Simulation summary

crystal & space group & method & remark & result \\
\hline
Zr2TiFe3 & R-3m & mTASK & doubtful & net magnetic moment 0.6 μB/atom \\
VNbSb4 & Cm & r²SCAN & - & elastic constant (C11) 216 GPa; elastic constant (C12) 45.7 GPa; elastic constant (C13) 27.7 GPa; elastic constant (C22) 138 GPa; elastic constant (C23) 51.1 GPa; elastic constant (C33) 174 GPa \\